[r2SCAN+D4] ScSbSe3 (R3m): sliding energy barrier = 2.09 meV/Å², sliding barrier ΔE_slide (larger value if there are two inequivalent gaps) = 2.09 meV/Å²
[r2SCAN+rVV10] Ca2ZrN2 (P-3m1): sliding energy barrier = 1.94 meV/Å², sliding barrier ΔE_slide (larger value if there are two inequivalent gaps) = 1.94 meV/Å²
[r²SCAN] GdBiTe3 (R3m): sliding energy barrier = 1.65 meV/Å², sliding barrier ΔE_slide (larger value if there are two inequivalent gaps) = 1.65 meV/Å²
[r2SCAN+rVV10] TaHSe2 (R3m): sliding energy barrier = 1.48 meV/Å², sliding barrier ΔE_slide (larger value if there are two inequivalent gaps) = 1.48 meV/Å²
[vdW-DF-cx] BaSrPt (R-3m): sliding energy barrier = 1.11 meV/Å², sliding barrier ΔE_slide (larger value if there are two inequivalent gaps) = 2.92 meV/Å²
[r2SCAN+rVV10] Sr2Bi2Se5 (P-3m1): sliding energy barrier = 2.85 meV/Å²
[optB86b-vdW] MnTa2F12 (R-3): sliding energy barrier = 1.05 meV/Å², sliding barrier ΔE_slide (larger value if there are two inequivalent gaps) = 1.05 meV/Å²